Computed values

1. BiS2 (space group C2/m), Cl on S's site, site 4i at 0.16 0 0.84, in the growth that favours it most: r²SCAN+rVV10 with HSE06 band edges defect formation enthalpy with the Fermi energy at midgap 0.50 eV
2. ScGa7N8 (space group Cm), Ga vacancy, site 4b at 0.34 0.25 0.17, in the growth that favours it most: r²SCAN with HSE06 band edges (remark: further charges may be stable) defect formation enthalpy with the Fermi energy at midgap 7.04 eV
3. Zn3As2O8 (space group No. 14), V_Zn defect, site 4e at 0.02 0.14 0.61, in the growth that favours it most: r²SCAN with HSE06 band edges defect formation enthalpy with the Fermi energy at midgap 2.67 eV
4. BaSrCu2Se2F2 (space group P4mm), F vacancy, in the growth that favours it most: r²SCAN with HSE06 band edges defect formation enthalpy with the Fermi energy at midgap 2.04 eV